DFT results

film of ZrGe on AlGaN2(0001) by r2SCAN with HSE06 band edges (remark: this method failed its lab check) -> φBn 0.56 eV, φBp 3.62 eV